Computed values

Compound  Space group  System  Functional  Remark  Result
MgMoRh2  P4/mmm  -  r²SCAN  -  states at the Fermi level 0.62 per eV per atom
rubidium selenide (Rb2Se2)  No. 189  S dopant on a Se site, Wyckoff site 2e at 0, 0, 0.3, growth conditions giving the lowest defect formation energy  r2SCAN+rVV10 with HSE06 band edges  -  formation energy with Fermi level in mid gap 0.08 eV
BiOS  No. 139  -  r2SCAN + spin-orbit coupling  The undoped crystal's own electrons and holes change the coefficient by 10 μV/K or more up to 10¹⁹ per cm³ at 600 K and up to 10²⁰ at 900 K, and the second set's often at heavier doping and lower temperature too. Those values hang on the gap, and on giving electrons and holes the same relaxation time. r2SCAN usually makes a gap too narrow. HSE06 gives these bands a gap of 0.92 eV  undoped Seebeck coefficient (a, 300 K) -70 μV/K; undoped Seebeck coefficient (a, 600 K) -33 μV/K; undoped Seebeck coefficient (a, 900 K) -19 μV/K; undoped Seebeck coefficient (c, 300 K) 244 μV/K; undoped Seebeck coefficient (c, 600 K) 28 μV/K; undoped Seebeck coefficient (c, 900 K) -41 μV/K
titanium niobium telluride (TiNb2Te6)  No. 12  -  r2SCAN+rVV10  -  computed band gap 0.00 eV
Ti-V-Ga compound TiVGa2  No. 123  -  r²SCAN  -  magnetic moment 0.00 μB per atom
barium strontium oxide (Ba3SrO4)  No. 221  (100) surface  r²SCAN  -  surface energy 0.41 J/m²
Ca-Ir-In-Ga compound Ca2Ir2InGa3  No. 8  -  r²SCAN  -  interband ε2 (0.5 eV) 39; interband ε2 (0.75 eV) 27; interband ε2 (1 eV) 28; interband ε2 (1.25 eV) 23; interband ε2 (1.5 eV) 19; interband ε2 (2 eV) 13
barium strontium technetium oxide (BaSr2TcO6)  No. 7  -  r²SCAN  -  volume 15.1 Å³ per atom
cobalt aluminum germanide (Co3Al2Ge2)  No. 71  -  PBEsol+DMFT at 600 K with a fixed double counting, paramagnetic  -  paramagnet's gap by DMFT 0.0 eV; mass enhancement by DMFT 1.39; electronic heat capacity coefficient γ by DMFT, per formula unit 10.0 mJ/(mol K²); largest instantaneous local moment along one axis by DMFT 1.35 μB; paramagnet's largest lasting local moment along one axis by DMFT 0.22 μB
Cs6Au2ICl3  C2/m  -  r2SCAN+rVV10  -  energy above hull 72 meV/atom; cohesive energy 2.98 eV/atom; density 4.36 g/cm³; formation energy with spin-orbit coupling -1.482 eV/atom
yttrium iron oxide (YFe2O4)  No. 2  -  r2SCAN+U  -  distance to the next valence band of its spin 0.02 eV
NaAg3ZrSe4  P-43m  -1% biaxial strain in the (111) plane  r2SCAN+D3(BJ)-ATM  -  computed band gap 1.57 eV
TiScGeN  No. 164  -  RPA@r2SCAN  -  formation energy -1.25 eV per atom
Ga3AgAs2Se2  No. 115  -  GGA-PBEsol  -  lowest optical phonon at the zone centre (negative if imaginary) 34.40 cm⁻¹
V-Ru-Ni-Pt compound VRuNiPt  No. 47  -  r²SCAN  -  formation energy -0.33 eV per atom
Ba-Au-Ga-Sn compound BaAu2Ga2Sn  No. 164  -  r²SCAN  -  interband ε2 (0.5 eV) 59; interband ε2 (0.75 eV) 66; interband ε2 (1 eV) 45; interband ε2 (1.25 eV) 36; interband ε2 (1.5 eV) 25; interband ε2 (2 eV) 14
zinc blende SiGe  -  complex of a B dopant on a Ge site and a P dopant on a Ge site, ordered arrangement of the alloy atoms  HSE  -  binding energy (positive if they attract) (Fermi level at the valence band's top) 0.27 eV; binding energy (positive if they attract) (Fermi level at mid-gap) 0.27 eV; binding energy (positive if they attract) (Fermi level at the conduction band's bottom) 0.27 eV; binding energy (positive if they attract) (between neutral defects) 1.36 eV
copper magnesium vanadium oxide (CuMgVO4)  No. 63  vanadium monovacancy  DD-RSH-CAM  -  transition level above valence band (-2/-4) 3.34 eV; transition level below conduction band (-2/-4) 0.73 eV
Ba3Lu4O9  R32  electrons  r2SCAN + spin-orbit coupling  -  Seebeck coefficient at 900 K (doping 1e+18 per cm³) -766 μV/K; Seebeck coefficient at 900 K (doping 1e+19 per cm³) -568 μV/K; Seebeck coefficient at 900 K (doping 1e+20 per cm³) -369 μV/K; Seebeck coefficient at 900 K (doping 1e+21 per cm³) -169 μV/K
titanium ruthenium oxide (TiRuO3)  No. 148  -  B1WC  -  computed smallest direct gap 1.812 eV
CaSrTeSe  No. 160  -  r2SCAN+rVV10 and r2SCAN  signs depend on the cell's orientation  piezoelectric stress coefficient (e15) 0.05 C/m²; piezoelectric stress coefficient (e22) -0.06 C/m²; piezoelectric stress coefficient (e31) 0.05 C/m²; piezoelectric stress coefficient (e33) 0.00 C/m²
Ce-Ni-Sn compound CeNiSn  No. 62  -  r²SCAN  -  resistivity times mean free path along worst axis 42.4 ×10⁻¹⁶ Ω m²
CaCuFeGe2  I-4m2  -  GGA-PBEsol  not the ground state  magnetic moment 0.42 μB per atom
AlB2N3  Imm2  -1% uniaxial strain along [010]  r²SCAN  -  volume 7.2 Å³ per atom